Computed values

crystal & symmetry & case & method & remark & result \\
\hline
hexagonal Li₃Co₂H₉ & P6₃/mmc, No. 194 & - & HSE06 & - & theoretical VBM–CBM gap 3.4 eV \\
trigonal ScAgO₂ & P3m1, No. 156 & - & DD-RSH-CAM+SOC & - & theoretical min. direct gap 4.223 eV \\
Y2Zn2Al & Cmmm & - & r2SCAN & - & stiffness coefficient c44 45.5 GPa; stiffness coefficient c55 54.0 GPa; stiffness coefficient c66 55.8 GPa \\
rhombohedral SrGa₂P₂ & R-3m, No. 166 & - & r2SCAN+SOC & The undoped crystal's own electrons and holes change the coefficient by 10 μV/K or more up to 10¹⁸ per cm³ at 600 K and up to 10¹⁹ at 900 K, and the second set's often at heavier doping and lower temperature too. Those values hang on the gap, and on giving electrons and holes the same relaxation time. r2SCAN usually makes a gap too narrow. HSE06 gives these bands a gap of 0.56 eV & ni at 300 K 3e+16 cm⁻³; ni at 600 K 1.6e+18 cm⁻³; ni at 900 K 7.7e+18 cm⁻³ \\
Nb3MoCu2Al6 & P3m1 & +4.5% shear strain between [11-20] and [0001] & SevenNet-0 (machine-learned potential) & - & energy relative to the unstrained structure 3.839 meV atom⁻¹; shear stress 1.821 GPa \\
tetragonal Hf₂MoGa & P4/mmm, No. 123 & - & r2SCAN & - & number of 4p electrons per gallium atom in filled states 2.4; centre of gravity of the occupied Ga 4p states with respect to the Fermi energy -2.54 eV \\
orthorhombic YCo₂NiZn₂ & Cmmm, No. 65 & - & r2SCAN & - & volume 15 Å³ per atom \\
C6H5IO & P21/c & - & r2SCAN+rVV10 & - & pressure coefficient of the band gap dE_g/dP 9.4 meV/GPa; theoretical volume deformation potential of the band gap aV -0.15 eV; theoretical direct-gap volume deformation potential aV -1.59 eV; bulk modulus (K) 16.4 GPa \\